Computed values

[MACE-MPA-0 (machine-learned potential)] Ga3NSb2 (Pmm2) (remark: doubtful: it relaxed to a cell whose proportions differ from the given one's by over 8%): unit cell volume (12 atoms) = 272.9 Å³, volume per atom = 22.74 Å³